According to PET-MAD-S 1.6 (machine-learned potential), HfZr2TiO8 in Pm has a unit cell volume of 238.5 Å³ and a number of formula units Z of 1.
At the DFT-HSE06 level, Ba2SrCaS4 in Imma shows a unit cell volume of 927.3 Å³ and a number of formula units Z of 4.